First-principles data

SrAgAl3Ga3 (No. 99), (100)-plane biaxial strain: -1.5% / hybrid DFT (HSE06) / calculated electronic band gap: 0.00 eV